Calculated properties

## Ir9(NH3)2(AsS)9 in #4
HSE06 hybrid DFT results
calculated direct gap E_g^dir: 1.75 eV

## U4TiO4Se4 in C2/m
r2SCAN meta-GGA results
saturation magnetization: 0.53 T
spin polarisation at the Fermi level: 100 %

## Mg3HfZr2N6 in C2/m
r2SCAN meta-GGA results
phonon free energy at 50 K: 68 meV per atom
phonon free energy at 100 K: 67 meV per atom
phonon free energy at 200 K: 60 meV per atom
phonon free energy at 298 K: 46 meV per atom
phonon free energy at 600 K: -34 meV per atom
phonon free energy at 1000 K: -195 meV per atom

## Y4BiSeS2 in #10
r2SCAN meta-GGA results
Bi-site V_zz: -4.00 ×10²¹ V/m²
η_Q(Bi): 0.11
Bi quadrupolar coupling constant C_Q (absolute value): 40.8 MHz
highest-frequency Bi NQR line: 6.80 MHz
Se-site V_zz: 4.39 ×10²¹ V/m²
η_Q(Se): 0.78

## Pt5Ge2 in #15
r2SCAN meta-GGA results
average Bader charge of Pt: -0.33 e
average Bader charge of Ge: 0.83 e

## (100)-oriented CoBe5 surface in #216, outermost layer a half layer of Be, subsurface 2 Be
r2SCAN meta-GGA results
directionally averaged tensile surface stress: -0.4 N/m

## CuPt-ordered Ga2AsP in #160, O-for-As substitution
r²SCAN with HSE06 band edges results
remark: further charges may be stable
zero-phonon transition energy for hole capture by the q = -1 defect: 0.94 eV
Franck–Condon shift for hole capture at charge -1: 0.62 eV
mean phonon energy ħω for hole capture at q = -1: 16 meV
lower bound on the Huang–Rhys factor S for hole capture in charge state -1: 38.5
classical barrier for nonradiative hole capture in charge state -1: 0.04 eV

## Ir2Co2SiGe in #99, superlattice with 1/1 periodicity
DFT-LDA results
remark: doubtful: it includes the strain energy of another functional's geometry
heat of formation: -0.25 eV/atom

## Sr2In7Ga in #115
r2SCAN meta-GGA results
unscreened plasma frequency: 3.53 eV
root mean square (RMS) electron velocity on the Fermi surface: 8.44 ×10⁵ m/s
product of electrical resistivity ρ and carrier mean free path λ: 36.1 ×10⁻¹⁶ Ω m²
minimum plasma frequency: 2.24 eV
largest principal value of ω_p: 4.02 eV
product of resistivity and electron mean free path along the most favourable axis: 28.4 ×10⁻¹⁶ Ω m²

## ScIn3O3 in P4/mmm
r2SCAN meta-GGA results
magnetic moment per atom: 0.00 μB/atom

## monoclinic hafnium oxide, Si interstitial
r²SCAN, against HSE06's band edges results
depth of the donor charge transition level from the CBM: 1.13 eV
energy separation between the deepest defect level and the nearest band edge: 2.50 eV

## Nb4BTe5 in #12
r2SCAN meta-GGA results
density of states at the Fermi energy including spin-orbit interaction: 0.30 per eV per atom

## Ir (111)/matlockite-structured LaOBr (001) stack
r²SCAN+rVV10 results
remark: this method failed a lab check: a work of adhesion's change between two substrates
work of separation (WoS): 0.42 J/m²
work of adhesion (capped at twice the metal surface energy): 0.42 J/m²
Young–Dupré contact angle: 149 °

## BaCaVF7 in P21/c
r²SCAN+U results
elastic constant C44: 28.6 GPa
elastic constant C55: 22.6 GPa
elastic constant C66: 30.9 GPa
elastic constant C15: 5.1 GPa
elastic constant C25: -8.1 GPa
elastic constant C35: 3.5 GPa

## (001)-oriented Sc11Ge10 surface in #139
r2SCAN meta-GGA results
surface energy per unit area: 1.25 J/m²

## B2 zirconium cobalt
r²SCAN + SOC results
Zr orbital moment for magnetization along the a axis: -0.008 μ_B
Co orbital moment for magnetization along the a axis: 0.049 μ_B

## Fe2IrPt6 in #69
r2SCAN meta-GGA results
magnetic moment per atom: 0.00 μB/atom

## Ca2In2Se5 in P-3m1
rev-vdW-DF2 results
heat of formation: -1.18 eV/atom

## Pt4Cu3Al in I4/mmm
r2SCAN meta-GGA results
unscreened free-electron (Drude) plasma energy: 5.44 eV
smallest principal Drude plasma energy ħω_p: 5.32 eV
Q_LSP (−ε′/ε″) at 633 nm: 0.20
α_s (opaque sample): 35 %
luminous transmittance of a 10 nm thick film: 25 %
interband ε_2 averaged over 800–2500 nm: 35

## LaPt2Al4 in Pnma
r2SCAN meta-GGA results
La 5d projected DOS at the Fermi level (states/eV per La atom): 0.58
La 4f projected DOS at the Fermi level (states/eV per La atom): 0.085
Pt 5d projected DOS at the Fermi level (states/eV per Pt atom): 0.16
Al 3p projected DOS at the Fermi level (states/eV per Al atom): 0.27

## glassy In0.66Ga0.23Sn0.11O1.555
r²SCAN with HSE06's shift results
remark: a learned potential made the glass
n at 633 nm: 2.088

## Li2Ag3PuO6 in #12
r²SCAN shifted to the HSE06 gap results
long-wavelength limit of the optical refractive index n_∞: 2.64
optical dielectric constant: 6.98
n(589 nm): 3.42
optical anisotropy Δn in the long-wavelength limit: 0.113
Δn(589 nm): 0.543
direct-transition absorption onset at α = 1 × 10⁴ cm⁻¹: 2.05 eV

## YZnGa in P63/mmc
r2SCAN meta-GGA results
absorptive part of the interband relative permittivity at 3 eV: 11
absorptive part of the interband relative permittivity at 5 eV: 10

## Ag2ScInSe4 in #82
r²SCAN+rVV10 results
heat of formation: -0.79 eV/atom

## YMgCu2 in #194
r2SCAN meta-GGA results
elastic constant C11: 107 GPa
elastic constant C12: 59.5 GPa
elastic constant C13: 58.6 GPa
elastic constant C33: 115 GPa
elastic constant C44: 34.4 GPa

## SrZn2 in P6/mmm, In substituting for Zn, 1 in 24
GGA-PBEsol results
substitution energy: -0.30 eV

## Rb2Se (111) (Fm-3m) with a Cu2SnTe3 (121) (Imm2) overlayer
r²SCAN+rVV10 with HSE06 band edges results
remark: this method failed a lab check: a barrier's change between two metals on one substrate
n-type barrier height: 1.67 eV
p-type barrier height: 0.96 eV

## Cs3K2TcO6 in #12
r2SCAN meta-GGA results
average volume per atom: 19.3 Å^3/atom

## Ni5Pt2Sb in #69
r2SCAN meta-GGA results
average Bader charge of Ni: 0.14 e
average Bader charge of Pt: -0.55 e
average Bader charge of Sb: 0.42 e

## K2CaTiO4 in #31
r2SCAN meta-GGA results
energy above the convex hull: 83 meV per atom
cohesive energy of the solid: 5.19 eV/atom
crystallographic density D_x: 2.58 g/cm³

## RbLiCd3O4 in #8
r²SCAN + SOC results
VB spin splitting: 0.00 meV
valence-band spin-splitting coefficient α: 0.18 eV Å
spin splitting Δ_CB: 0.00 meV

## YZn (110) (Pm-3m)/GaN (11-20) (P63mc)
r²SCAN+rVV10 results
shortest interatomic distance across the interface: 2.13 Å
interface dipole potential: -0.928 eV